crystal & space group & case & functional & remark & result \\
\hline
CdIn2 & Fm-3m & - & DFT (r2SCAN) & - & lowest optical phonon at the zone centre (negative if imaginary) 84.94 cm⁻¹ \\
SrMnP2 & P21/m & - & DFT (r2SCAN) & - & computed band gap 0.0 eV \\
Ca3In2N4 & C2/c & - & DFT (r2SCAN) & - & formation energy -0.6 eV per atom \\
RbAg3Cl4 & Pm-3m & - & PBE0@PBE & - & computed band gap 3.3 eV \\
BaAsS3 & P21/c & - & r2SCAN+rVV10 & - & energy above competing phases 47 meV/atom \\
Mg2Cu2BeSi & Ama2 & - & DFT (r2SCAN) & - & density 4.39 g/cm³; cohesive energy 3.45 eV/atom; states at Fermi level 0.134 per eV per atom \\
Ge2SeTe & Pmc21 & sheet, 3 layers & rev-vdW-DF2 & doubtful: the cells may differ in a second way, such as a distortion that only some of them made, so their differences needn't come from the stated change & cleavage energy 0.4 J/m² \\
Ta2MoH2 & Cm & - & DFT (r2SCAN) & - & magnetic moment 0.0 μB per atom \\